Computed values

r2SCAN+rVV10 run on C₁₈H₁₀S₂ in #14 finished: energy above hull = 143 meV/atom, cohesive energy = 5.57 eV/atom, density = 1.60 g/cm³
HSE06 + spin-orbit coupling run on junction between InₓGa₁₋ₓAs (x = 0.4375) and InₓAl₁₋ₓP (x = 0.125) on a (001) GaAs substrate finished: electron barrier from the first layer into the second = 0.164 eV, hole barrier from the first layer into the second = 1.00 eV, calculated first layer's gap = 0.784 eV, calculated second layer's gap = 1.95 eV
r2SCAN run on Zr₃PdC in #63 finished: permittivity at 633 nm (ε1) = -2.5, permittivity at 633 nm (ε2) = 19
r2SCAN run on La₆Sn₂Si (001) surface in #38, terminated by 2 La over 2 Sn finished: work function = 2.69 eV